Sc3CsTe5 (C2/m)
functional: G0W0 with spin-orbit coupling
calculated band gap: 1.29 eV

Gd3Si2S8Br (C2/c)
functional: r²SCAN
electrons per atom (filled shells, Br 4p): 5.4
band centre from the valence band top (filled shells, Br 4p): -1.49 eV

Ga3LaBaO7 (Cmm2)
functional: r²SCAN shifted to the HSE06 gap
refractive index at long wavelengths: 1.81
electronic permittivity: 3.29
refractive index at 589 nm: 1.84
birefringence at long wavelengths: 0.032
birefringence at 589 nm: 0.033
Abbe number: 43

Zn2RhSc8 (C2/m)
functional: r²SCAN
mean field temperature: 106 K
Curie Weiss temperature: 106 K
magnon bandwidth: 203 meV